DFT results

| crystal | space group | case | method | remark | hole effective mass m_h* harmonically averaged over directions [m0] |
|---|---|---|---|---|---|
| ZnSiN2 | R-3m | +2.4% uniaxial strain along [0001] | PBEsol+D3(BJ) | - | 0.659 |
| Ba2PbS3 | #164 | - | r²SCAN+SOC | doubtful | 0.950 |